Simulation summary

Q: What does r2SCAN+U give for monoclinic Na3VF6 in P21/c?
A: The F rms displacement from equilibrium along a, ⟨u_a²⟩^(1/2), at 298 K is 0.129 Å, the rms displacement of F along the b axis at 298 K is 0.125 Å and the u_rms of F along c at 298 K is 0.137 Å.

Q: What does r2SCAN give for cubic PtIn2 in Fm-3m (remark: without LO-TO splitting)?
A: The highest optical phonon frequency at Γ is 137 cm⁻¹.

Task: estimate the r2SCAN result for hexagonal Mo2Fe3Si in P63/mmc.
Answer: color coordinate L* 80, CIE 1976 a* coordinate 2, CIE 1976 b* coordinate 2 and C* 3

Q: What does r2SCAN give for monoclinic Ti2NiAs in P21/m (remark: metallic, and in good metals electrons carry most of the heat)?
A: The B/G is 1.95, the compressional wave velocity is 6.45 km s⁻¹, the sound velocity vT (shear mode) is 3.56 km s⁻¹, the average sound velocity is 3.96 km s⁻¹, the θ_Debye is 480 K and the theoretical minimum κL is 1.2 W m-1 K-1.

Task: estimate the r2SCAN+rVV10 with HSE06 band edges result for Li incorporated on the Sr sublattice in orthorhombic SrIn2S4 in Fddd (Wyckoff position 8b at (0.12, 0.12, 0.62)) (remark: further charges may be stable).
Answer: ε(1−/0) − Ev 0.69 eV and Ec − ε(1−/0) 2.53 eV

Q: What does a calculation of effective masses (r2SCAN on HSE06's structure, without spin-orbit coupling) give for Mg4HgS5 in Cmc21?
A: The electron DOS mass is 0.35 m0, the m*_DOS,h is 4.48 m0, the average hole effective mass is 2.64 m0, the minimum CB to CB+1 separation ΔE_min around the CBM is 0.86 eV, the m*e along the lightest axis is 0.33 m0 and the m*e along the heaviest axis is 0.39 m0.

Task: estimate the r2SCAN+SOC result for monoclinic NaBi(SeO4)2 in C2/m.
Answer: SOC-induced valence-band spin splitting 0.00 meV, k-linear spin-splitting coefficient of the valence band 0.00 eV Å, CB spin splitting 0.00 meV and conduction-band spin-splitting constant α 0.00 eV Å

Q: What does r2SCAN give for tetragonal Mg5SeS4 in I4/mmm?
A: The mean atoms-in-molecules (AIM) charge on Mg is 1.71 e, the mean atoms-in-molecules (AIM) charge on Se is -1.68 e and the mean atoms-in-molecules (AIM) charge on S is -1.71 e.

Task: estimate the r2SCANh result for monoclinic Mo3WTe2S2Se4 in Pm (superlattice with 4/4 periodicity).
Answer: calculated band-gap energy 1.04 eV

Task: estimate the PBEsol result for neutral Pt on the Sc site in rhombohedral ScPt4Al3 in R-3m (32-atom host supercell, chemical potentials taken from the elemental phases).
Answer: ΔEf 1.98 eV

Q: What does r2SCAN give for the (01-12) surface plane of rhombohedral Sr3CoIrO6 in R-3c (terminated by half a layer of SrCo over O)?
A: The shift of the outer Sr atoms toward the vacuum, relative to the slab midplane is -0.10 Å and the shift of the outer Co atoms toward the vacuum, relative to the slab midplane is -0.25 Å.

Q: What does HSE06 give for triclinic Zn3SnHg2S6 in P1 (-2.4% [100] uniaxial strain)?
A: The volume per atom is 23.6 A^3/atom.

Task: estimate the MACE-MPA-0 (machine-learned potential) result for trigonal SnGe6C in P3m1 (+0.75% [0001] uniaxial strain).
Answer: min. optical phonon freq. at Γ (imag. as negative) 37.90 cm⁻¹

Task: estimate the r2SCAN result for trigonal Cs3PbZn2F9 in P-3m1.
Answer: ΔE_hull 17 meV atom⁻¹, cohesive energy 3.80 eV atom⁻¹, mass density 5.91 g/cm³ and SOC-corrected formation energy -2.731 eV atom⁻¹

Task: estimate the r2SCAN+U+rVV10 result for triclinic K2FeBr4 in P-1.
Answer: energy separation to the next valence band of the same spin 0.00 eV

Task: estimate the r2SCAN result for orthorhombic Ba3Zn10In in Immm.
Answer: Ba 5d partial density of states at the Fermi level per eV per Ba atom 0.75, Zn 3d partial density of states at the Fermi level per eV per Zn atom 0.005, In 5s partial density of states at the Fermi level per eV per In atom 0.056 and In 5p partial density of states at the Fermi level per eV per In atom 0.57

Task: estimate the PBEsol result for monoclinic CdZn3Hg2S5Se in Cm ((001) biaxial strain, ε = +3.6%).
Answer: min. optical phonon freq. at Γ (imag. as negative) 18.06 cm⁻¹

Task: estimate the r2SCAN result for MgTi4Se8 in R-3m.
Answer: net magnetization 0.14 Bohr magnetons per atom

Task: estimate the r2SCAN+rVV10 result for monoclinic Ba2CaSnTe4 in P2/m.
Answer: ΔE_hull 48 meV atom⁻¹, cohesive energy 4.08 eV atom⁻¹, mass density 5.23 g/cm³ and SOC-corrected formation energy -1.552 eV atom⁻¹

Q: What does r2SCAN give for monoclinic Cd3Hg2ZnTe6 in Cm ((001) biaxial strain, ε = -1.5%)?
A: The unit cell dimension a is 19.68 Å, the b lattice parameter is 4.519 Å, the unit-cell parameter c is 9.311 Å, the mass density is 6.466 g/cm³, the mean nearest-neighbour (NN) spacing is 2.762 Å and the shortest bond length from Zn to its first coordination sphere is 2.650 Å.

Q: What does r2SCAN give for Zr2MnZn in P4/mmm?
A: The calculated band-gap energy is 0.00 eV.

Q: What does HSE06 give for In on the P site in monoclinic Ba3In2P4 in C2/c (crystallographic site 8f, atomic coordinates (0.12, 0.33, 0.03)) (remark: further charges may be stable)?
A: The ε(1+/4+) − Ev is 0.18 eV, the Ec − ε(1+/4+) is 1.64 eV, the ε(0/1+) − Ev is 0.49 eV, the Ec − ε(0/1+) is 1.33 eV, the ε(1−/0) − Ev is 0.81 eV and the Ec − ε(1−/0) is 1.01 eV.

Q: What does r2SCAN+rVV10 give for the (010) surface of Sr2CdWO6 in P21/c?
A: The specific surface energy is 1.21 J m⁻².

Task: estimate the r2SCAN result for SrCa2S3 in Immm.
Answer: F_vib(50 K) 34 meV atom⁻¹, F_vib(100 K) 32 meV atom⁻¹, F_vib(200 K) 16 meV atom⁻¹, F_vib(298 K) -11 meV atom⁻¹, F_vib(600 K) -134 meV atom⁻¹ and F_vib(1000 K) -357 meV atom⁻¹

Q: What does HSE06 give for a Cd monovacancy in tetragonal MgHg2Cd2Te5 in I-4m2 (remark: further charges may be stable)?
A: The ε(2−/2+) − Ev is 0.34 eV and the Ec − ε(2−/2+) is 0.71 eV.

Task: estimate the r2SCAN result for monoclinic Pt2Si3 in C2/c (nonmagnetic calculation).
Answer: formation enthalpy -0.54 eV atom⁻¹

Task: estimate the r2SCAN result for orthorhombic Cu2GeS3 in Fdd2.
Answer: bulk modulus B0 82 GPa

Q: What does r2SCAN give for YbPdGe2 in Immm?
A: The density of states at the Fermi energy is 0.60 per eV per atom.

Task: estimate the r2SCAN result for rhombohedral Zr2BS in R-3m.
Answer: net magnetization 0.00 Bohr magnetons per atom

Task: estimate the r2SCAN result for orthorhombic YAlGeO5 in Pbam (temp. 600 K).
Answer: lattice thermal conductivity along the a axis within a single 100 nm grain 3.5 W m-1 K-1, b-axis lattice thermal conductivity of a single 100 nm grain 4.5 W m-1 K-1 and intragranular κ_lat along the c axis (grain size 100 nm) 5.0 W m-1 K-1

Task: estimate the HSE06 result for the Y self-interstitial in triclinic Y3CuO6 in P-1.
Answer: ε(2+/3+) − Ev 0.30 eV and Ec − ε(2+/3+) 1.96 eV

Task: estimate the HSE03 result for tetragonal Hf2SnSb3 in P-4m2.
Answer: near-Fermi-level density of states (DOS, window half-width ≈ 0.4 eV) 0.299 states/eV per atom